compound, symmetry, method, result
elemental sodium (Na), "Im-3m, No. 229", EAM (force field), volume of the unit cell 78.99 Å³; number of atoms in the cell 2; volume per atom 39.49 Å³
HfRu3, "Pm-3m, No. 221", r²SCAN, volume of the unit cell (Z = 1) 60.31 Å³
LiGeTaO5, C2/c, HSE06, volume of the unit cell (Z = 4) 401.6 Å³
W3ZrGeSi4, Cm, r²SCAN, volume of the unit cell 269.7 Å³; number of atoms in the cell 18; volume per atom 14.98 Å³
magnesium metastannate (MgSnO3), "R32, No. 155", rigid-ion Morse (force field), volume of the unit cell (hexagonal axes) 340.7 Å³; number of formula units Z 6
Cu2SnSeS2, "Cmc21, No. 36", r²SCAN, volume of the unit cell 505.0 Å³; number of formula units Z 4
cadmium(II) telluride (CdTe), -, r²SCAN, volume of the unit cell 282.1 Å³; number of formula units Z 4
NiMnO(PO4), "C2/c, No. 15", r2SCAN+U, volume of the unit cell 349.8 Å³; number of formula units Z 4
InGaAl4N6, "Cm, No. 8", PET-MAD-S 1.6 (machine-learned potential), volume of the unit cell 272.9 Å³; number of formula units Z 2
Cr2Si, "Fddd, No. 70", revTPSS, volume of the unit cell (24 atoms) 275.3 Å³
θ-dinickel silicide, -, PET-OMat-S (machine-learned potential), volume of the unit cell (6 atoms) 65.68 Å³; volume per atom 10.95 Å³
manganese aluminum germanide (MnAlGe), "I4mm, No. 107", r²SCAN, volume of the unit cell (6 atoms) 76.52 Å³
Mg2Ag, "Pnma, No. 62", PBE, volume of the unit cell 239.4 Å³; number of atoms in the cell 12
La3GaBr3, "Pm-3m, No. 221", PBE, volume of the unit cell (7 atoms) 232.4 Å³
Ta5Ni, "P2/m, No. 10", MACE-MPA-0 (machine-learned potential), volume of the unit cell (Z = 1) 101.9 Å³
Zr4CN3, "C2/m, No. 12", PET-OMAD-S (machine-learned potential), volume of the unit cell 192.4 Å³; number of atoms in the cell 16
AlSiSe, "R-3m, No. 166", r2SCAN+D4, volume of the unit cell (hexagonal axes) 421.4 Å³; number of formula units Z 6; volume per atom 23.41 Å³
CrMnNi4Sn2, R-3m, r²SCAN, "volume of the unit cell (hexagonal axes, Z = 3) 327.8 Å³"
BaSr5GaBiO2, "P4/mmm, No. 123", PBE, volume of the unit cell (Z = 1) 285.2 Å³
RuAu5, "Cmmm, No. 65", PBEsol, volume of the unit cell 196.9 Å³; number of formula units Z 2
Hg3Se2Cl2, "I213, No. 199", HSE06, volume of the unit cell (28 atoms) 797.3 Å³
Ta3Mo5, "Im-3m, No. 229", LDA, volume of the unit cell (Z = 2) 251.1 Å³
BiTi2O6, P-1, r2SCAN+rVV10, volume of the unit cell (Z = 4) 441.0 Å³
Ca3PoO6, "R-3, No. 148", r²SCAN, "volume of the unit cell (hexagonal axes, Z = 6) 894.0 Å³; volume per atom 14.90 Å³"